crystal  symmetry  method  result
KSrYWO6  No. 216  r2SCAN shifted to the HSE06 gap  absorption threshold for vertical transitions at α = 10 μm⁻¹ 4.66 eV; linear absorption coefficient (direct transitions, 589 nm) 0.00 per μm; photovoltaic efficiency limit of a 0.5 μm film from direct optical transitions 0.0 %
pyrochlore Pm2Hf2O7  -  r2SCAN shifted to the HSE06 gap  absorption threshold for vertical transitions at α = 10 μm⁻¹ 6.70 eV; linear absorption coefficient (direct transitions, 589 nm) 0.00 per μm; photovoltaic efficiency limit of a 0.5 μm film from direct optical transitions 0.0 %
Rb2CaCdCl6  No. 225  r2SCAN+rVV10 shifted to the HSE06 gap  absorption threshold for vertical transitions at α = 10 μm⁻¹ 6.50 eV; linear absorption coefficient (direct transitions, 589 nm) 0.00 per μm; photovoltaic efficiency limit of a 0.5 μm film from direct optical transitions 0.0 %
PbY2O4  No. 227  r2SCAN shifted to the HSE06 gap  absorption threshold for vertical transitions at α = 10 μm⁻¹ 4.13 eV; linear absorption coefficient (direct transitions, 589 nm) 0.00 per μm; photovoltaic efficiency limit of a 0.5 μm film from direct optical transitions 0.0 %
Na2NiH6  No. 225  r2SCAN shifted to the HSE06 gap  absorption threshold for vertical transitions at α = 10 μm⁻¹ 5.38 eV; linear absorption coefficient (direct transitions, 589 nm) 0.00 per μm; photovoltaic efficiency limit of a 0.5 μm film from direct optical transitions 0.0 %
Ba2GdNbO6  Fm-3m  r2SCAN shifted to the HSE06 gap  absorption threshold for vertical transitions at α = 10 μm⁻¹ 5.29 eV; linear absorption coefficient (direct transitions, 589 nm) 0.00 per μm; photovoltaic efficiency limit of a 0.5 μm film from direct optical transitions 0.0 %
Cs2LaCuCl6  No. 225  r2SCAN+rVV10 shifted to the HSE06 gap  absorption threshold for vertical transitions at α = 10 μm⁻¹ 4.57 eV; linear absorption coefficient (direct transitions, 589 nm) 0.00 per μm; photovoltaic efficiency limit of a 0.5 μm film from direct optical transitions 0.0 %
NaSeBr4  No. 2  r2SCAN+rVV10 shifted to the HSE06 gap  absorption threshold for vertical transitions at α = 10 μm⁻¹ 1.09 eV; photovoltaic efficiency limit of a 0.5 μm film from direct optical transitions 21.5 %